compound & space group & functional & lifetime of electrons at 2 eV by G0W0 [fs] & inelastic mean free path of electrons at 2 eV by G0W0 [nm] & inelastic mean free path of electrons at 5 eV by G0W0 [nm] & lifetime of holes at 2 eV by G0W0 [fs] & inelastic mean free path of holes at 2 eV by G0W0 [nm] \\
\hline
TiTa$_{3}$C$_{4}$ & Pm-3m, cubic & G₀W₀@r2SCAN & 8.7 & 3.9 & 1.5 & 14.0 & 10.1 \\
Co$_{2}$In$_{3}$ & C2/m, monoclinic & G₀W₀@r2SCAN & 4.4 & 3.1 & 2.61 & 3.0 & 0.4 \\
ZrPdSi & Pnma & G₀W₀@r2SCAN & 7.6 & 2.1 & 0.5 & 7.1 & 2.3 \\
rock-salt HfN & Fm-3m & G₀W₀@r2SCAN & 8.5 & 9.1 & 1.4 & 6.7 & 6.8 \\